Computed values

## Mo2N3 (P-62m)
r2SCAN results
formation enthalpy: -0.46 eV per atom

## Cs2S(100) on ZnSiAs2(100)
r2SCAN+rVV10 results
W_sep: 0.271 J/m2
closest atomic contact across the interface: 3.70 angstrom
potential step due to the interface dipole: -1.68 eV

## La5Ir2O12 (C2/m), V_O[0] defect, O-rich
r2SCAN results
defect formation energy: 3.13 eV

## Mn2CrO4 (C2/c)
r2SCAN+U results
√⟨u²⟩ per Cartesian component for Mn at 298 K: 0.071 angstrom
√⟨u²⟩ per Cartesian component for Cr at 298 K: 0.062 angstrom
√⟨u²⟩ per Cartesian component for O at 298 K: 0.075 angstrom

## SrCeCuSeS2 (Cmcm)
r2SCAN results
magnetic moment: 0.00 Bohr magnetons per atom

## CsAuZnTeSe (C2/m)
PBEsol results
average volume per atom: 31.0 Å3/atom

## AlPSe2S2 (P222)
HSE06 results
computed minimum vertical gap between the valence and conduction bands: 2.82 eV
computed band gap in the presence of spin-orbit coupling: 2.51 eV

## InCl2Br (C2/m), +3% shear strain between [010] and [001]
HSE06+BSE results
ground-state direct-exciton binding energy: 1.290 eV
excitation energy of the lowest-lying bright excitonic state: 3.455 eV
refractive index at 589 nm including excitonic effects: 2.013

## V6CN2 (P312), partner: Cu(111)
r2SCAN+rVV10 results
W_ad on Cu(111) (r²SCAN+rVV10): 3.24 J/m2
W_ad/W_coh with Cu(111) (r²SCAN+rVV10): 0.87

## NaLiSrSiO4 (I-4), -1% biaxial strain in the (001) plane
r2SCAN results
lattice constant a: 5.294 angstrom
lattice parameter c: 6.757 angstrom
calculated density: 3.676 g/cm³
nearest-neighbor distance averaged over all atoms: 1.870 angstrom
minimum distance from Si to its nearest neighbors: 1.642 angstrom
maximum first-shell bond length around silicon: 1.642 angstrom

## Pd7In5 (C2/m)
r2SCAN results
Im ε_inter at ħω = 0.5 eV: 57
Im ε_inter at ħω = 0.75 eV: 26
Im ε_inter at ħω = 1 eV: 23
Im ε_inter at ħω = 1.25 eV: 18
Im ε_inter at ħω = 1.5 eV: 15
Im ε_inter at ħω = 2 eV: 9.2

## SrB2O3F2 (P31m)
HSE06+BSE results
ground-state direct-exciton binding energy: 0.861 eV
excitation energy of the lowest-lying bright excitonic state: 8.217 eV
refractive index at 589 nm including excitonic effects: 1.663